{"formula": "CsSi3O6(OH)", "sg": "#19", "xc": "DFT-r2SCAN", "energy above the convex hull [meV per atom]": 0.0, "cohesive energy (E_coh) [eV/atom]": 5.77, "crystal density [g/cm³]": 3.04}
{"formula": "Na2LaNpO6", "sg": "#14", "xc": "DFT-r2SCAN", "energy above the convex hull [meV per atom]": 53, "cohesive energy (E_coh) [eV/atom]": 5.52, "crystal density [g/cm³]": 5.91, "ΔH_f (incl. SOC) [eV/atom]": -2.812}
{"formula": "kesterite Cu2ZnGeSe4", "measured": "Cu2ZnGeSe4 (tetragonal): density 5.54 g/cm³ (calculated from lattice parameters)", "xc": "DFT-r2SCAN", "energy above the convex hull [meV per atom]": 3, "cohesive energy (E_coh) [eV/atom]": 3.35, "crystal density [g/cm³]": 5.54}
{"formula": "SrGeO3", "sg": "#14", "measured": "SrGeO3 (triclinic, P-1): density 4.47 g/cm³ (direct density measurement)", "xc": "DFT-r2SCAN", "energy above the convex hull [meV per atom]": 79, "cohesive energy (E_coh) [eV/atom]": 5.28, "crystal density [g/cm³]": 4.40}